Calculated properties

Within r²SCAN+rVV10, monoclinic BaP₂ (No. 12) is found to have a field gradient Vzz (Ba) of -5.47 ×10²¹ V/m², a field gradient's asymmetry (Ba) of 0.13, a quadrupole coupling size (Ba) of 31.2 MHz and a highest NQR line (Ba) of 15.7 MHz.

Within PBEsol, In_Bi in tetragonal Y₂BiO₂ (No. 139) (1 in 5) is found to have a density of states within about 0.4 eV of the Fermi level of 0.233 states/eV per atom.

Cdᵢ in trigonal ordered Cd₀.₅Zn₀.₅Te (No. 156) (in the growth that favours it most) was studied in r²SCAN+rVV10 with HSE06 band edges (remark: further charges may be stable), where its formation energy with Fermi level at valence band top (charge +2) equals -0.01 eV, its formation energy with Fermi level at valence band top (charge +1) equals 0.81 eV and its formation energy with Fermi level at valence band top (charge 0) equals 1.92 eV.

Within r²SCAN, rhombohedral Mg₂PdSi (No. 160) is found to have a mean Bader basin volume (Mg) of 6.7 Å³, a mean Bader basin volume (Pd) of 30.1 Å³ and a mean Bader basin volume (Si) of 26.8 Å³.